* EuGe2O5 (C2/c): r²SCAN net magnetization 0.83 T, spin polarization of the density of states at the Fermi level 91 %
* Ta2WVS8 (Pmm2), P substituting for S (next to 1 Ta and 2 V), 1 in 16: GGA-PBEsol DOS within ~0.4 eV of EF 0.522 states/eV per atom, spin polarization around the Fermi energy -1.02 %, total spin magnetic moment of the cell 2.208 μ_B, maximum local spin moment 0.923 μ_B
* Eu2GeB2O8 (Pbcn, orthorhombic): r²SCAN shifted to the HSE06 gap refractive index na at 589 nm 2.02, refractive index n along [010] at λ = 589 nm 1.93, c-axis refractive index at 589 nm 1.89
* Zr3N (P6322): r²SCAN ΔEf -1.04 eV/atom
* Ca2AgGaN (P21/m): r²SCAN hyperbolic bandwidth 0.12 eV, mean interband ε″ (800–2500 nm) 21
* WMnPt2 (P4/mmm): r²SCAN ε2 at 0.5 eV excluding the intraband (Drude) term 55, ε2 at 0.75 eV excluding the intraband (Drude) term 54, ε2 at 1 eV excluding the intraband (Drude) term 44, ε2 at 1.25 eV excluding the intraband (Drude) term 38, ε2 at 1.5 eV excluding the intraband (Drude) term 38, ε2 at 2 eV excluding the intraband (Drude) term 28
* Mg2PbGePAs3 (P1, triclinic), lattice fixed to that of Mg2SnPbPAs3: GGA-PBEsol minimum optical phonon frequency ω_min at the Γ point (imaginary modes negative) 60.11 cm-1
* Zr5In (Cmmm, orthorhombic), lattice fixed to that of Ti5In: GGA-PBEsol DOS within ~0.2 eV of EF 0.899 states/eV per atom
* YBS3 (C2/m): PET-OMAD-S (machine-learned potential) (remark: without LO-TO splitting) highest phonon wavenumber at q = 0 (without LO–TO splitting) 689 cm-1
* YCo3Cu2 (P6/mmm): r²SCAN modulus of rigidity 56.0 GPa, elastic modulus 146 GPa, Poisson's coefficient ν 0.31, ρ_calc 7.72 g/cc, modulus of hydrostatic compression 127 GPa, universal elastic anisotropy index 0.07
* LaRuGeF (P4/nmm, tetragonal): r²SCAN unscreened Drude plasma frequency ħω_p 2.24 eV, minimum unscreened plasma energy over polarizations 1.15 eV, lowest bulk plasmon energy 3.31 eV, optical transparency window width ΔE above the plasmon 0.00 eV, solar absorptance αs (opaque) 58 %, fraction of daylight transmitted by a 10-nm-thick film 38 %
* orthorhombic Ti6Ge5(010) on top of perovskite GdGaO3(100): r²SCAN+rVV10 with HSE06 band edges (remark: this method failed a lab check: a barrier's change between two metals on one substrate; 4f levels left out) electron barrier height 1.78 eV, hole barrier height 4.04 eV
* V2Pd6Cu (Fmmm, orthorhombic): r²SCAN V-3d N(EF) per eV per V atom 1.30, Pd-4d N(EF) per eV per Pd atom 0.31, Cu-3d N(EF) per eV per Cu atom 0.17
* Bi2Si3O9 (P6_3/m, hexagonal), Ag_Bi, site fraction 1/4: MS0 (remark: doubtful: it includes the strain energy of another functional's geometry) substitutional energy 4.92 eV
* TiSi2(021) (Cmcm)/rock-salt MgO(100) stack: r²SCAN+rVV10 (remark: this method failed a lab check: work of separation) W_sep 0.698 J/m^2
* W2AgCuAl8 (P312, trigonal), Nb_W (next to 9 Al and 3 Cu), site fraction 1/6: r²SCAN a-axis length 4.957 Å, c 8.617 Å, average nearest-neighbor distance at the 12-coordinate dopant site 2.810 Å, relative variation of the volume per atom 0.728 %